| compound | space group | functional | result |
|---|---|---|---|
| La4InSnN | Cmcm | r2SCAN | interband imaginary permittivity ε″ at 3 eV 9.4; interband imaginary permittivity ε″ at 5 eV 7.0 |
| RuCo | Pmma | r2SCAN | interband imaginary permittivity ε″ at 0.5 eV 128; interband imaginary permittivity ε″ at 0.75 eV 96; interband imaginary permittivity ε″ at 1 eV 83; interband imaginary permittivity ε″ at 1.25 eV 64; interband imaginary permittivity ε″ at 1.5 eV 57; interband imaginary permittivity ε″ at 2 eV 42 |
| Ru3Rh | P-6m2 | r2SCAN | interband imaginary permittivity ε″ at 0.5 eV 125; interband imaginary permittivity ε″ at 0.75 eV 81; interband imaginary permittivity ε″ at 1 eV 68; interband imaginary permittivity ε″ at 1.25 eV 48; interband imaginary permittivity ε″ at 1.5 eV 48; interband imaginary permittivity ε″ at 2 eV 54 |
| ZrPd6Sb | P4/mmm | r2SCAN | interband imaginary permittivity ε″ at 3 eV 17; interband imaginary permittivity ε″ at 5 eV 8.9 |
| AlY2Se | Cmcm | r2SCAN | interband imaginary permittivity ε″ at 0.5 eV 36; interband imaginary permittivity ε″ at 0.75 eV 33; interband imaginary permittivity ε″ at 1 eV 28; interband imaginary permittivity ε″ at 1.25 eV 17; interband imaginary permittivity ε″ at 1.5 eV 13; interband imaginary permittivity ε″ at 2 eV 10 |
| Ti2V3Co | R-3m | r2SCAN | interband imaginary permittivity ε″ at 0.5 eV 83; interband imaginary permittivity ε″ at 0.75 eV 81; interband imaginary permittivity ε″ at 1 eV 58; interband imaginary permittivity ε″ at 1.25 eV 49; interband imaginary permittivity ε″ at 1.5 eV 51; interband imaginary permittivity ε″ at 2 eV 27 |
| ZnNi9Zr2 | P4/mmm | r2SCAN | interband imaginary permittivity ε″ at 0.5 eV 34; interband imaginary permittivity ε″ at 0.75 eV 26; interband imaginary permittivity ε″ at 1 eV 29; interband imaginary permittivity ε″ at 1.25 eV 41; interband imaginary permittivity ε″ at 1.5 eV 53; interband imaginary permittivity ε″ at 2 eV 34 |
| GaZnPtIr | Pmmm | r2SCAN | interband imaginary permittivity ε″ at 3 eV 12; interband imaginary permittivity ε″ at 5 eV 6.5 |